First-principles data

When a random alloy of Mg2Si0.257Sn0.743 in Fm-3m, no. 225 is calculated with hybrid DFT (HSE06), the calculated band gap with spin-orbit coupling is 0.24 eV and the calculated gap bowing is -0.38 eV. We ran DFT (r2SCAN) on orthorhombic Ir2Mg5Y in Immm, no. 71 and found that its calculated band gap with spin-orbit coupling is 0.00 eV.